Task: estimate the DFT (r2SCAN) result for La2PdSiO6 (space group P21/c).
Answer: volume of the unit cell 571.6 Å³ and number of atoms in the cell 40

Task: estimate the MACE-MPA-0 (machine-learned potential) result for Sn3SiGe4 (space group Cm).
Answer: volume of the unit cell (16 atoms) 437.6 Å³

Task: estimate the DFT (r2SCAN) result for LiLuMgN2 (space group P2/m, no. 10).
Answer: unit-cell volume 115.2 Å³ and number of formula units Z 2

Q: What does DFT (r2SCAN) give for AsS2 (space group C2, no. 5)?
A: The cell volume V (Z = 8) is 610.1 Å³.

Task: estimate the DFT (r2SCAN) result for orthorhombic GdAlO3.
Answer: volume of the conventional unit cell 207.2 Å³ and number of atoms in the cell 20

Q: What does DFT (PBEsol) give for BaCo2Ta8Se8 (space group P42/m, no. 84)?
A: The volume of the conventional unit cell (38 atoms) is 1241 Å³.

Q: What does DFT (r2SCAN) give for TiFeAs (space group P-62m, no. 189)?
A: The conventional cell volume is 119.9 Å³, the number of formula units Z is 3 and the volume per atom is 13.32 Å³.

Q: What does DFT (PBEsol) give for BeCu2Cl4 (space group I-42m, no. 121)?
A: The cell volume V is 273.4 Å³ and the number of atoms in the cell is 14.

Q: What does DFT (PBEsol) give for Cu2GeSe3 (space group Cm, no. 8)?
A: The unit cell volume is 512.6 Å³ and the number of formula units Z is 4.

Task: estimate the DFT (r2SCAN) result for KLiBe2As2 (space group P-3m1, no. 164).
Answer: unit cell volume (6 atoms) 113.2 Å³ and volume per atom 18.86 Å³

Task: estimate the r2SCAN+rVV10 result for SnAsBr (space group I41/a).
Answer: conventional cell volume (Z = 16) 1506 Å³

Q: What does MACE-MPA-0 (machine-learned potential) give for Ti4NiAg (space group P4/mmm, no. 123)?
A: The volume of the unit cell (6 atoms) is 96.01 Å³.

Task: estimate the DFT (r2SCAN) result for Hf2Ti4N5 (space group C2/m, no. 12).
Answer: unit-cell volume (22 atoms) 245.1 Å³

Q: What does r2SCAN+U give for CuNiCoFeO4 (space group P21/m, no. 11)?
A: The unit-cell volume is 831.2 Å³, the number of atoms in the cell is 80 and the volume per atom is 10.39 Å³.

Q: What does DFT (PBEsol) give for NiSc2O (space group R3m, no. 160)?
A: The unit-cell volume (hexagonal axes, Z = 3) is 162.2 Å³ and the volume per atom is 13.52 Å³.

Task: estimate the DFT (PBEsol) result for Ga2InSb3 (space group P3m1, no. 156).
Answer: volume of the conventional unit cell 182.6 Å³ and number of formula units Z 1

Task: estimate the DFT (r2SCAN) result for MgHfZn11 (space group C2/m, no. 12).
Answer: unit cell volume (Z = 2) 389.2 Å³

Task: estimate the DFT (r2SCAN) result for TaWNi6 (space group Pmm2).
Answer: unit cell volume 94.16 Å³, number of formula units Z 1 and volume per atom 11.77 Å³

Task: estimate the DFT (LDA) result for BP (space group P63/mmc, no. 194).
Answer: unit-cell volume (4 atoms) 61.96 Å³ and volume per atom 15.49 Å³

Q: What does DFT (r2SCAN) give for arcanite (K2SO4)?
A: The cell volume V (28 atoms) is 429.8 Å³.

Q: What does PET-MAD-S 1.6 (machine-learned potential) give for Y2Ir6B (space group Fm-3m)?
A: The conventional cell volume (36 atoms) is 557.6 Å³.

Q: What does DFT (PBE) give for CdZnSe2 (space group P3m1, no. 156)?
A: The cell volume V (4 atoms) is 107.6 Å³.

Q: What does DFT (r2SCAN) give for Ac2Ti2As2O3 (space group I4/mmm, no. 139)?
A: The cell volume (Z = 2) is 338.0 Å³.

Q: What does MACE-MPA-0 (machine-learned potential) give for Ru2Cu7PtAl4 (space group Amm2, no. 38)?
A: The cell volume is 375.4 Å³, the number of atoms in the cell is 28 and the volume per atom is 13.41 Å³.

Task: estimate the HSE06+D3 result for Heusler Rh2CuSn (space group Fm-3m, no. 225).
Answer: volume of the unit cell (16 atoms) 221.9 Å³ and volume per atom 13.87 Å³

Q: What does rVV10 give for Sr4BiTeSBr (space group I-4m2, no. 119)?
A: The volume of the unit cell (16 atoms) is 558.7 Å³.

Q: What does rVV10 give for ScB2N3 (space group P63/m, no. 176)?
A: The volume of the conventional unit cell is 125.0 Å³ and the number of atoms in the cell is 12.

Task: estimate the r2SCAN+rVV10 result for K2CuRhCl6 (space group Fm-3m, no. 225).
Answer: conventional cell volume 886.8 Å³, number of formula units Z 4 and volume per atom 22.17 Å³

Task: estimate the DFT (PBEsol) result for Hf3W2Si3 (space group P63/mcm).
Answer: cell volume 261.3 Å³ and number of formula units Z 2

Q: What does revTPSS give for YB4 (space group P4/mbm, no. 127)?
A: The conventional cell volume is 200.2 Å³, the number of atoms in the cell is 20 and the volume per atom is 10.01 Å³.

Task: estimate the DFT (r2SCAN) result for YIrPtGe2 (space group P4/nmm, no. 129).
Answer: unit cell volume (Z = 2) 181.5 Å³ and volume per atom 18.15 Å³

Task: estimate the r2SCAN+rVV10 result for Cs2SnSb2 (space group Ibam, no. 72).
Answer: unit cell volume 929.2 Å³, number of atoms in the cell 20 and volume per atom 46.46 Å³